Within r2SCAN+rVV10, monoclinic SnGe3SeTe3 (Pm, No. 6) is found to have a cell volume V (8 atoms) of 226.2 Å³ and a volume per atom of 28.28 Å³.
orthorhombic BaAg2GeS4 (I222, No. 23) was studied in GGA-PBEsol, where its cell volume V equals 365.7 Å³ and its number of formula units Z equals 2.
Within PW91, PbFCl-type LaOI is found to have a unit cell volume (Z = 2) of 178.2 Å³.
cubic Ta-Al-Cu compound TaAlCu4 (F-43m, No. 216) was studied in GGA-PBEsol, where its cell volume V (Z = 4) equals 312.6 Å³.